{"compound": "orthorhombic Ba2Cu3As4", "space_group": "Ibam", "method": "r2SCAN", "elastic constant (C44) [GPa]": 32.1, "elastic constant (C55) [GPa]": 43.9}
{"compound": "perovskite LaWN3", "method": "r2SCAN", "elastic constant (C11) [GPa]": 346, "elastic constant (C12) [GPa]": 165, "elastic constant (C13) [GPa]": 91.9, "elastic constant (C33) [GPa]": 277, "elastic constant (C44) [GPa]": 46.5, "elastic constant (C14) [GPa]": 45.7}
{"compound": "monoclinic Cs2Mg3SnAs4", "space_group": "Cm", "method": "r²SCAN+rVV10", "elastic constant (C44) [GPa]": 16.3, "elastic constant (C55) [GPa]": 20.0, "elastic constant (C66) [GPa]": 26.2, "elastic constant (C15) [GPa]": 2.8, "elastic constant (C25) [GPa]": -8.5, "elastic constant (C35) [GPa]": -1.0}
{"compound": "monoclinic Sr6NiRu2O12", "space_group": "C2/m", "method": "r²SCAN+U", "elastic constant (C11) [GPa]": 209, "elastic constant (C12) [GPa]": 83.2, "elastic constant (C13) [GPa]": 79.3, "elastic constant (C22) [GPa]": 208, "elastic constant (C23) [GPa]": 82.7, "elastic constant (C33) [GPa]": 233}